Computed values

r2SCAN meta-GGA gives the (111) tetragonal WTc3 surface in P42/mmc, tetragonal a surface energy σ of 3.04 J m⁻².
r2SCAN meta-GGA gives orthorhombic Mg5Rh6P in Immm, orthorhombic a first-neighbor distance r(Rh–P) of 2.46 Å and a first-neighbor distance r(Mg–Rh) of 2.58 Å.
r2SCAN meta-GGA predicts that LaNiAg2 in Cmcm has an Im ε_inter at ħω = 0.5 eV of 64, an Im ε_inter at ħω = 0.75 eV of 42, an Im ε_inter at ħω = 1 eV of 34, an Im ε_inter at ħω = 1.25 eV of 25, an Im ε_inter at ħω = 1.5 eV of 18 and an Im ε_inter at ħω = 2 eV of 18.
r2SCAN + SOC gives Ag5(PO4)F2 in Amm2 (remark: The undoped crystal's own electrons and holes change the coefficient by 10 μV/K or more up to 10¹⁸ per cm³ at 300 K, up to 10¹⁹ at 600 K and up to 10²⁰ at 900 K, and the second set's often at heavier doping and lower temperature too. Those values, of which some even have their sign reversed, hang on the gap, and on giving electrons and holes the same relaxation time. r2SCAN usually makes a gap too narrow. HSE06 gives these bands a gap of 1.47 eV) an intrinsic σ/τ along the a axis at 300 K of 0.0049 ×10¹⁸ per Ω m s, an intrinsic σ/τ along the a axis at 600 K of 0.40 ×10¹⁸ per Ω m s, an intrinsic σ/τ along the a axis at 900 K of 2.0 ×10¹⁸ per Ω m s, an intrinsic b-axis conductivity normalised by the relaxation time τ at 300 K of 0.0020 ×10¹⁸ per Ω m s, an intrinsic b-axis conductivity normalised by the relaxation time τ at 600 K of 0.17 ×10¹⁸ per Ω m s and an intrinsic b-axis conductivity normalised by the relaxation time τ at 900 K of 0.88 ×10¹⁸ per Ω m s.
r2SCAN+rVV10 gives a cubic cesium fluoride (100)/rhombohedral calcium hexafluoroplatinate (11-20) junction a work of separation W_sep of 0.450 J m⁻², a minimum atom–atom distance between film and substrate of 2.09 Å and a dipole potential step across the interface of -1.09 eV.
r2SCAN meta-GGA predicts that monoclinic Li5NbO4 in C2/c, monoclinic has a cell volume per atom of 8.6 A^3/atom.
r2SCAN with HSE06 band edges predicts that F on the Se site in hexagonal Tb3CuSiSe7 in P63, hexagonal (Wyckoff position 6c at (0.1, 0.58, 0.74)) (remark: 4f levels left out) has a (+1/-1) CTL above the VBM of 1.74 eV and a (+1/-1) CTL below the CBM of 0.61 eV.
RPA on RPBE's orbitals, for r2SCAN's lowest face predicts that full-Heusler Fe2VAl has a γ_RPA of 3.08 J m⁻².
r2SCAN meta-GGA gives trigonal PbGeSeO6 in P312, trigonal (in the PbGeTeO6 lattice) a calculated minimum direct energy gap of 2.147 eV.
revPBE+D3 gives Ba2YCu4O8 in Cmmm a G_iso of 40.4 GPa, a polycrystalline Young's modulus E of 108 GPa, a ν_iso of 0.336, an elastic stiffness constant C11 of 252 GPa, an elastic stiffness constant C12 of 73.0 GPa and an elastic stiffness constant C13 of 103 GPa.
HSE06 hybrid DFT predicts that Sr on Hf's site next to Ti on Hf's site in HfZrO4 in Pc (an ordered alloy) (remark: the host may rearrange around Sr_Hf–Ti_Hf(+1); a lower state of Sr_Hf–Ti_Hf(+1) may be missing; shallow levels aren't counted) has a highest stable charge state of 1 e.
r2SCAN meta-GGA predicts that Mg2RuGa3 in R-3m has a DOS near E_F (about ±0.2 eV) of 0.366 states/eV per atom, a direction-averaged ω_p of 4.502 eV, an intraband plasma frequency ω_p (E ∥ ab) of 4.717 eV, a Drude plasma energy ħω_p along the c axis of 4.038 eV, a direction-averaged ρλ of 15.43 10⁻¹⁶ Ω m² and a resistivity–mean free path product in the basal plane of 14.07 10⁻¹⁶ Ω m².
r2SCAN meta-GGA gives orthorhombic ScMgGa4 in Immm, orthorhombic a hyperbolic window width of 0.00 eV and a ⟨ε_2^inter⟩ (800–2500 nm) of 44.
r2SCAN meta-GGA gives chalcopyrite copper aluminum disulfide in I-42d, tetragonal a Cu RMS displacement per axis at 0 K of 0.053 Å, an Al RMS displacement per axis at 0 K of 0.051 Å and a S RMS displacement per axis at 0 K of 0.049 Å.
r2SCAN+U gives triclinic Na5W14O44 in P-1, triclinic a partial DOS of W 5d states at E_F per eV and W atom of 0.15 and a partial DOS of O 2p states at E_F per eV and O atom of 0.017.
r2SCAN+rVV10 gives amorphous 68TiO2-32ZrO2 (mol%) (remark: a learned potential made the glass) an optical relative permittivity ε_opt of 5.22 and a static dielectric constant ε_0 of 28.0.
PET-OMat-S (machine-learned potential) gives Bi5As4Te in Immm a cell volume per atom of 28.7 A^3/atom.
r2SCAN meta-GGA predicts that monoclinic Sc4CuAl in Cm, monoclinic has a plasma frequency of 2.58 eV, a r.m.s. Fermi speed of 3.10 ×10⁵ m/s, a ρλ of 24.3 ×10⁻¹⁶ Ω m², a lowest free-carrier plasma energy of 1.40 eV, a maximum Drude plasma frequency of 3.73 eV and a ρλ product along the best axis of 12.7 ×10⁻¹⁶ Ω m².
r2SCAN+DMFT at 600 K with a fixed double counting, paramagnetic, from the conductivity under 0.5 eV gives tetragonal Mn2Fe5Al in I4/mmm, tetragonal a plasma energy ħω_p from σ_1(ω) below 0.5 eV in dynamical mean-field theory of 4.86 eV.
r2SCAN+rVV10 with dielectric-dependent hybrid r2SCAN band edges gives a chalcopyrite copper aluminum ditelluride (110)/tetragonal InGaAs2(112) [zincblende (110)] heterostructure, fit 2 (remark: not checked against measurements) a barrier height for holes going from CuAlTe2 to InGaAs2 of -0.06 eV and a barrier height for electrons going from InGaAs2 to CuAlTe2 of 1.58 eV.
SevenNet-0+D3(BJ) (machine-learned potential) gives trigonal InSiTe3 in P-31m, trigonal (+1.5% shear deformation between [11-20] and [1-100]) an E_strain of 0.240 meV per atom and a shearing stress (τ) of 0.171 GPa.
r2SCAN meta-GGA gives trigonal LaPdSbO6 in P312, trigonal a La 5d electron count per atom (filled states) of 1.0, a VBM-referenced center of mass of the occupied La 5d partial DOS of -2.91 eV, a La 4f electron count per atom (filled states) of 0.2, a VBM-referenced center of mass of the occupied La 4f partial DOS of -1.83 eV, a Pd 4d electron count per atom (filled states) of 7.8 and a VBM-referenced center of mass of the occupied Pd 4d partial DOS of -3.39 eV.
r2SCAN shifted to the HSE06 gap gives monoclinic Ba2NpTaO6 in C2/m, monoclinic a calculated excess of the optical onset over the energy gap of 0.10 eV, a direct optical absorption onset E_onset at 10 μm⁻¹ of 1.78 eV, an optical absorption coefficient for vertical transitions at a wavelength of 589 nm of 19 per μm and an ideal PCE at 0.5 μm absorber thickness (direct transitions only) of 27.3 %.
r2SCAN+rVV10 gives a hexagonal magnesium(0001)/monoclinic Ba2ZnO3(010) junction a minimum atom–atom distance between film and substrate of 3.66 Å and a dipole potential step across the interface of 1.26 eV.
r2SCAN + SOC predicts that tetragonal CrNiRh2 in P4/mmm, tetragonal has a MCA constant of 1.20 MJ/m³, a magnetocrystalline anisotropy energy of 0.19 meV per magnetic atom and a μ₀M_spin of 0.17 T.
r2SCAN+rVV10 gives hexagonal Sr3AsP2 in P-62m, hexagonal a formation energy per atom of -1.26 eV per atom.
r2SCAN+rVV10 predicts that C6H4BrHgNO2 in C2/c has a modulus of elasticity in shear of 7.3 GPa, a Young's modulus of elasticity of 19.2 GPa, a Poisson's coefficient ν of 0.32, a mass per unit volume of 3.65 g/cm³, a bulk modulus B of 14.5 GPa and a universal anisotropy index A^U of 7.4.
r2SCAN+D3 predicts that cubic barium hexaboride in Pm-3m, cubic has a G_iso of 142 GPa, a polycrystalline Young's modulus E of 326 GPa, a ν_iso of 0.144, an elastic stiffness constant C11 of 406 GPa, an elastic stiffness constant C12 of 26.0 GPa and an elastic stiffness constant C13 of 26.0 GPa. Experimentally, BaB6 (Pm-3m) has a Young's modulus of 385 GPa (CaB6 type).
r2SCAN meta-GGA gives Ca2Ni2RhGe2 in Pmma a ρ × λ (worst axis) of 70.0 ×10⁻¹⁶ Ω m².
r2SCAN meta-GGA gives trigonal Mg4Sb2O9 in P-3c1, trigonal a modulus of elasticity in shear of 91.4 GPa, a Young's modulus of elasticity of 230 GPa, a Poisson's coefficient ν of 0.25, a mass per unit volume of 4.98 g/cm³, a bulk modulus B of 156 GPa and a universal anisotropy index A^U of 0.10.
r2SCAN meta-GGA gives hexagonal Co6RhIr in P-6m2, hexagonal a plasma frequency of 5.16 eV, a r.m.s. Fermi speed of 4.10 ×10⁵ m/s, a ρλ of 9.17 ×10⁻¹⁶ Ω m², a lowest free-carrier plasma energy of 5.06 eV, a maximum Drude plasma frequency of 5.36 eV and a ρλ product along the best axis of 6.94 ×10⁻¹⁶ Ω m².
r2SCAN meta-GGA gives monoclinic CuAuSe2S2 in P21/m, monoclinic an electron effective mass along c of 0.35 m₀, an effective electron mass along a* of 0.87 m₀ and a m_e* along b of 2.4 m₀.